DFT results

When monolayer Bi2Te3 on RhTe2 is calculated with r2SCAN+rVV10, the unrelaxed work of separation is 0.320 J/m², the spacing is 3.271 Å and the work function of the contact is 5.200 eV.
When 1L ZrSe2 supported on W(111) is calculated with r2SCAN+rVV10 (remark: the sheet didn't stay whole), the unrelaxed work of separation is 2.20 J/m², the spacing is 1.86 Å, the work function of the contact is 4.20 eV and the change of vacuum level on adding the sheet is 0.884 eV.
We ran r2SCAN+rVV10 on 1L WSSe (S side down) supported on TiC(100) and found that its unrelaxed work of separation is 0.440 J/m², its spacing is 3.11 Å, its work function of the contact is 4.67 eV and its change of vacuum level on adding the sheet is -0.742 eV.
We ran r2SCAN+rVV10 on 1L GaS supported on TiSe2 and found that its unrelaxed work of separation is 0.273 J/m², its spacing is 3.24 Å, its work function of the contact is 5.52 eV and its change of vacuum level on adding the sheet is -0.142 eV.
We ran r2SCAN+rVV10 on 1L MoSe2 supported on Re(0001) and found that its unrelaxed work of separation is 1.367 J/m², its spacing is 2.519 Å, its work function of the contact is 5.059 eV and its change of vacuum level on adding the sheet is -0.628 eV.
When 1L InSe supported on Ti2CCl2 is calculated with r2SCAN+rVV10, the unrelaxed work of separation is 0.207 J/m², the spacing is 3.441 Å, the work function of the contact is 4.865 eV and the change of vacuum level on adding the sheet is 0.061 eV.
We ran r2SCAN+rVV10 on monolayer MoSSe (S side down) on Nb(110) and found that its unrelaxed work of separation is 2.126 J/m², its spacing is 2.19 Å, its work function of the contact is 4.723 eV and its change of vacuum level on adding the sheet is -0.491 eV.
When monolayer α-In2Se3 (tetrahedral In down) on As(0001) is calculated with r2SCAN+rVV10, the unrelaxed work of separation is 0.231 J/m², the spacing is 3.37 Å, the work function of the contact is 4.71 eV and the change of vacuum level on adding the sheet is 1.33 eV.
We ran r2SCAN+rVV10 on 1L GeSe supported on TiN(100) and found that its unrelaxed work of separation is 0.943 J/m², its spacing is 2.85 Å, its work function of the contact is 2.82 eV and its change of vacuum level on adding the sheet is 0.795 eV.
We ran r2SCAN+rVV10 on 1L MoS2 supported on Ni(100) and found that its unrelaxed work of separation is 1.908 J/m², its spacing is 1.946 Å, its work function of the contact is 5.062 eV and its change of vacuum level on adding the sheet is -0.112 eV.
We ran r2SCAN+rVV10 on 1L ZrSe3 supported on Pb(110) (remark: the sheet didn't stay whole) and found that its unrelaxed work of separation is 0.862 J/m², its spacing is 2.83 Å, its work function of the contact is 3.77 eV and its change of vacuum level on adding the sheet is 1.21 eV.
We ran r2SCAN+rVV10 on 1L ZrSe3 supported on CoSi2(110) (remark: the sheet didn't stay whole) and found that its unrelaxed work of separation is 1.34 J/m², its spacing is 2.15 Å, its work function of the contact is 5.02 eV and its change of vacuum level on adding the sheet is -0.0578 eV.
When monolayer PtSe2 on ZrC(100) is calculated with r2SCAN+rVV10, the unrelaxed work of separation is 0.818 J/m², the spacing is 2.885 Å, the work function of the contact is 3.881 eV and the change of vacuum level on adding the sheet is 0.666 eV.
When 1L ZrS2 supported on Rh(100) is calculated with r2SCAN+rVV10, the unrelaxed work of separation is 2.259 J/m², the spacing is 1.882 Å, the work function of the contact is 5.212 eV and the change of vacuum level on adding the sheet is 0.056 eV.
When monolayer ZrSe3 on Pt(100) is calculated with r2SCAN+rVV10 (remark: the sheet didn't stay whole), the unrelaxed work of separation is 2.093 J/m², the spacing is 2.262 Å, the work function of the contact is 5.811 eV and the change of vacuum level on adding the sheet is -0.902 eV.
When 1L Bi2Te3 supported on Au(110) is calculated with r2SCAN+rVV10, the unrelaxed work of separation is 0.911 J/m², the spacing is 2.37 Å, the work function of the contact is 5.04 eV and the change of vacuum level on adding the sheet is -0.623 eV.
We ran r2SCAN+rVV10 on monolayer MoSi2N4 on NiSi2(111) and found that its unrelaxed work of separation is 0.318 J/m², its spacing is 3.35 Å, its work function of the contact is 4.66 eV and its change of vacuum level on adding the sheet is -0.307 eV.
We ran r2SCAN+rVV10 on 1L arsenene supported on Tl(10-10) and found that its unrelaxed work of separation is 0.386 J/m², its spacing is 2.93 Å, its work function of the contact is 3.66 eV and its change of vacuum level on adding the sheet is 0.435 eV.
We ran r2SCAN+rVV10 on 1L PtTe2 supported on Re(0001) and found that its unrelaxed work of separation is 1.71 J/m², its spacing is 2.55 Å, its work function of the contact is 5.12 eV and its change of vacuum level on adding the sheet is -0.486 eV.
We ran r2SCAN+rVV10 on 1L h-BN supported on Ru(11-20) and found that its unrelaxed work of separation is 1.200 J/m², its spacing is 2.293 Å, its work function of the contact is 4.434 eV and its change of vacuum level on adding the sheet is -0.745 eV.
We ran r2SCAN+rVV10 on 1L SnO supported on Ni(111) and found that its unrelaxed work of separation is 1.788 J/m², its spacing is 2.206 Å, its work function of the contact is 5.023 eV and its change of vacuum level on adding the sheet is -1.125 eV.
We ran r2SCAN+rVV10 on 1L GaTe supported on MoSi2(110) and found that its unrelaxed work of separation is 0.787 J/m², its spacing is 2.786 Å, its work function of the contact is 4.152 eV and its change of vacuum level on adding the sheet is -0.196 eV.
When 1L MoSe2 supported on Sc(0001) is calculated with r2SCAN+rVV10 (remark: the sheet didn't stay whole), the unrelaxed work of separation is 2.35 J/m², the spacing is 1.97 Å, the work function of the contact is 3.68 eV and the change of vacuum level on adding the sheet is 0.671 eV.
When 1L MoSe2 supported on Ag(110) is calculated with r2SCAN+rVV10, the unrelaxed work of separation is 0.782 J/m², the spacing is 2.586 Å and the work function of the contact is 4.149 eV.